DFT results

Crystal & Symmetry & Theory & Result \\
\hline
ordered MgSb$_{0.25}$As$_{1.75}$ & P1 & WC & volume of the unit cell (12 atoms) 335.9 Å³ \\
In$_{3}$Ga$_{2}$Sb$_{5}$ & Cm & DFT-PBEsol & cell volume 641.5 Å³; number of formula units Z 2; volume per atom 32.07 Å³ \\
Al2Ga2P3As & P3m1 & DFT-r2SCAN & cell volume V (8 atoms) 167.7 Å³ \\
ordered Sn$_{0.125}$Si$_{0.875}$ & P$\bar{4}$m2 & PET-MAD-S 1.6 (machine-learned potential) & unit cell volume (8 atoms) 174.2 Å³; volume per atom 21.77 Å³ \\
AlSnTe$_{3}$ & P$\bar{3}$1m & DFT (LDA) & volume of the unit cell 309.9 Å³; number of atoms in the cell 10; volume per atom 30.99 Å³ \\
Rb2LiZrOF5 & I4mm & r2SCAN+D3(BJ)-ATM & unit-cell volume 300.7 Å³; number of formula units Z 2; volume per atom 15.04 Å³ \\
WSn & I4/mmm & DFT-PBEsol & unit cell volume (8 atoms) 162.0 Å³ \\
Cd$_{4}$SSe$_{2}$Te & Amm2 & Stillinger-Weber (force field) & unit cell volume (16 atoms) 454.6 Å³ \\